Calculated properties

r2SCAN meta-GGA predicts that rhombohedral BrClN2Sr4 (R-3m) has a ⟨V_Bader⟩(Sr) of 19.1 Å3, a ⟨V_Bader⟩(N) of 22.9 Å3, a ⟨V_Bader⟩(Br) of 36.2 Å3 and a ⟨V_Bader⟩(Cl) of 31.9 Å3.